## AlB$_4$P$_4$Sb (space group Imm2, No. 44)
MACE-MPA-0 (machine-learned potential) results
remark: without LO-TO splitting
maximum zone-center phonon frequency (no LO-TO splitting): 525 cm^-1

## GaAsSSe$_3$ (space group P1, No. 1)
hybrid DFT (HSE06) results
remark: without LO-TO splitting
maximum zone-center phonon frequency (no LO-TO splitting): 398 cm^-1

## PbFI (space group P4/nmm, No. 129)
DFT (PBEsol) results
remark: without LO-TO splitting
maximum zone-center phonon frequency (no LO-TO splitting): 266 cm^-1

## Ta2V3Mn (space group R-3m)
DFT (r2SCAN) results
remark: without LO-TO splitting
maximum zone-center phonon frequency (no LO-TO splitting): 421 cm^-1

## Pt-Co-Sn compound Pt$_5$Co$_2$Sn (space group I4/mmm, No. 139)
DFT (PBEsol) results
remark: without LO-TO splitting
maximum zone-center phonon frequency (no LO-TO splitting): 251 cm^-1

## Al$_5$As$_2$Sb$_3$ (space group R3m, No. 160)
DFT (r2SCAN) results
remark: without LO-TO splitting
maximum zone-center phonon frequency (no LO-TO splitting): 366 cm^-1

## BaCu$_2$SiSe$_2$Te$_2$ (space group C2, No. 5)
PET-MAD-S 1.6 (machine-learned potential) results
remark: without LO-TO splitting
maximum zone-center phonon frequency (no LO-TO splitting): 408 cm^-1

## AgCu$_2$Sb$_4$ (silver copper antimonide) (space group R-3m, No. 166)
DFT (PBEsol) results
remark: without LO-TO splitting
maximum zone-center phonon frequency (no LO-TO splitting): 163 cm^-1